DFT results

the Boltzmann equation for a metal (r2SCAN, scaled by Ziman's formula, with PBEsol's spin-orbit correction) gives Y3As2Te (Immm, No. 71) (spin-orbit: if heavy) a resistivity due to phonon scattering at 77 K, calculated with Ziman's formula of 3.15 μΩ cm.